Simulation summary

Calculations on TlInUS3 in No. 63 with r²SCAN+rVV10 yield a cell volume V (24 atoms) of 664.1 Å³.
Calculations on LaNiGa in No. 14 with r²SCAN+rVV10 yield a cell volume of 244.8 Å³ and a number of atoms in the cell of 12.